DFT results

compound & symmetry & system & theory & remark & result \\
\hline
calcite-type BInO$_{3}$ & - & indium vacancy & r²SCAN with HSE06 band edges & further charges may be stable & zero-phonon line for electron capture in charge state -2 2.02 eV; lattice reorganization energy λ (e⁻ capture, initial q = -2) 1.31 eV; mean phonon energy ħω for electron capture at q = -2 91 meV; lower limit of the Huang-Rhys parameter for electron capture at q = -2 14.4; classical barrier for electron capture by multiphonon emission at a center of charge -2 0.10 eV \\
β-N$_{4}$Si$_{3}$ & - & platinum at an interstitial site & DFT-HSE06 & further charges may be stable & zero-phonon line for electron capture in charge state +1 3.91 eV; lattice reorganization energy λ (e⁻ capture, initial q = +1) 1.41 eV; mean phonon energy ħω for electron capture at q = +1 55 meV; classical barrier for electron capture by multiphonon emission at a center of charge +1 1.11 eV; emission peak energy for radiative electron capture in charge state +1 2.50 eV; emission bandwidth at 300 K for electron capture by a center of charge +1 0.74 eV \\
VO(PO4) & P4/n & W on V's site & r²SCAN+rVV10 with HSE06 band edges & further charges may be stable & ZPL for capture of a valence-band hole (initial charge state 0) 2.09 eV; reorganization energy for hole capture by the q = 0 defect 0.66 eV; ⟨ħω⟩ (h⁺ capture, initial q = 0) 111 meV; lower limit of the Huang-Rhys parameter for hole capture at q = 0 6.0; classical activation barrier to radiationless hole capture at a centre of charge 0 0.77 eV; PL peak position for radiative hole capture by the 0 charge state 1.43 eV \\
ordered Cd$_{0.5}$Zn$_{0.5}$Se & R3m & selenium vacancy, 3a site at (0, 0, 0.62) & r²SCAN+rVV10 with HSE06 band edges & - & zero-phonon line for electron capture in charge state +2 0.87 eV; classical barrier for electron capture by multiphonon emission at a center of charge +2 0.00 eV \\